{"formula": "Ca2YAgSe4", "sg": "P2/m", "xc": "DFT-LDA", "unit-cell volume (8 atoms) [Å³]": 186.8, "volume per atom [Å³]": 23.35}
{"formula": "Rb2KNaCa4I12", "sg": "C2/m", "xc": "r2SCAN+rVV10", "unit cell volume [Å³]": 3572, "number of formula units Z": 4}
{"formula": "Cr3Si-type Nb3Al", "xc": "PET-OMAD-S (machine-learned potential)", "unit-cell volume (Z = 2) [Å³]": 136.3}
{"formula": "SrHfS3", "sg": "I4/mcm", "xc": "DFT (PBEsol)", "unit cell volume (Z = 4) [Å³]": 454.6}
{"formula": "TmGeO", "sg": "R-3m", "xc": "r2SCAN meta-GGA", "conventional cell volume (hexagonal axes) [Å³]": 304.0, "number of formula units Z": 6, "volume per atom [Å³]": 16.89}
{"formula": "TaNb2N3", "sg": "Amm2", "xc": "optB88-vdW", "cell volume (12 atoms) [Å³]": 133.0}
{"formula": "ScNiAl", "sg": "P4122", "xc": "r2SCAN meta-GGA", "volume of the unit cell (Z = 4) [Å³]": 184.3, "volume per atom [Å³]": 15.36}
{"formula": "Mg2SnS2Te", "sg": "P3m1", "xc": "DFT (PBEsol)", "unit-cell volume [Å³]": 132.8, "number of formula units Z": 1}
{"formula": "RbAg2NbS4", "sg": "Ama2", "xc": "r2SCAN+rVV10", "conventional cell volume [Å³]": 865.0, "number of atoms in the cell": 32, "volume per atom [Å³]": 27.03}
{"formula": "LaZn2", "sg": "P6/mmm", "xc": "r2SCAN meta-GGA", "cell volume (3 atoms) [Å³]": 68.58}
{"formula": "IrCu2Al3", "sg": "Fmm2", "xc": "DFT (PBEsol)", "unit cell volume (Z = 4) [Å³]": 327.5}
{"formula": "Ta2VSi2", "sg": "P4/mbm", "xc": "r2SCAN meta-GGA", "cell volume (Z = 2) [Å³]": 148.0}